First-principles data

compound  symmetry  case  functional  Sommerfeld parameter γ [mJ/(mol K²)]  experiment
Hf2Ir2CoNiAlGa  No. 24  -  PBEsol+DMFT  24.728  -
CoPtNi2  No. 119  -  PBEsol+DMFT  89.04  -
PbCoS2  P4/nmm  -  PBEsol+DMFT  24.372  -
Cr3Co  Pm-3n  -  PBEsol+DMFT  26.868  -
Co3Au3Sn2  No. 115  -  PBEsol+DMFT  18.792  -
Zr5RuFe4  No. 123  -  PBEsol+DMFT  18.83  -
LaPd2Pt2Ag  Imm2  on the lattice of SrPd2Pt2Ag  PBEsol+DMFT  13.758  -
TiRu2CN2  Cm  -  PBEsol+DMFT  5.982  -
V4CN  No. 12  at the lattice parameters of Ta4CN  PBEsol+DMFT  15.282  -
MnIr2Al3  No. 123  under biaxial strain of -1.2% in the (110) plane  PBEsol+DMFT  36.588  -
Nb (columbium)  -  shear strain of +5.4% between the [110] and [001] directions  PBEsol+DMFT  4.166  unstrained Nb (bcc, Im-3m): Sommerfeld coefficient 7.66 mJ/(mol K²)
V4Re  No. 87  -  PBEsol+DMFT  16.885  -
W5V3  Cmmm  -  PBEsol+DMFT  10.272  -
(001)-oriented Y2FeC2 surface  No. 12  slab thickness = 11.3 Å  PBEsol+DMFT  26.495  -
Ni2AgCu3  No. 123  -  PBEsol+DMFT  16.380  -
Hf4Zr2FeAs2  No. 38  uniaxial [010] strain of -3%, laterally clamped  PBEsol+DMFT  23.778  -
Ti3Ru  Immm  -  PBEsol+DMFT  12.736  -
SrPtNi  No. 74  -  PBEsol+DMFT  10.113  -
Nb3Te  Pm-3n  -  PBEsol+DMFT  5.844  -
RuSe2 (ruthenium diselenide)  No. 136  -  PBEsol+DMFT  3.420  -
TiCo5  No. 8  under biaxial strain of +0.75% in the (010) plane  PBEsol+DMFT  55.314  -
TaNb2C2  No. 127  -  PBEsol+DMFT  5.900  -
(110)-oriented ZrPd2In surface  No. 225  slab thickness = 4.6 Å  PBEsol+DMFT  7.640  -
PdNi2Ga  No. 123  under biaxial strain of -0.8% in the (110) plane  PBEsol+DMFT  24.840  -
PdNiP  No. 189  at the lattice parameters of FeNiP  PBEsol+DMFT  3.678  -
TiWCu  P4/nmm  -  PBEsol+DMFT  4.236  -
Nb2W2RuC5  P3m1  -  PBEsol+DMFT  9.47  -
Mo2CuRuNi2Ga2  No. 21  -  PBEsol+DMFT  19.792  -
Co6Al  No. 148  -  PBEsol+DMFT  233.66  -
Ti2MoCu  No. 225  -  PBEsol+DMFT  8.368  -
CaNi2Ga  No. 194  -  PBEsol+DMFT  7.660  -
TaV2Si6  No. 21  under biaxial strain of -1.5% in the (001) plane  PBEsol+DMFT  14.607  -